According to DFT-PBE, Zn₃FeTe₄ (space group #215) has a unit-cell volume (Z = 1) of 232.9 Å³.
According to DFT (LDA), InY2AlN4 (space group P-4m2) has a unit-cell volume of 114.4 Å³ and a number of atoms in the cell of 8.
At the r²SCAN+rVV10 level, CsCuPoTe3 (space group P212121) shows a unit-cell volume of 844.3 Å³ and a number of formula units Z of 4.
At the r²SCAN+U level, uvarovite (Ca₃Cr₂Si₃O₁₂) shows a unit-cell volume (160 atoms) of 1731 Å³ and a volume per atom of 10.82 Å³.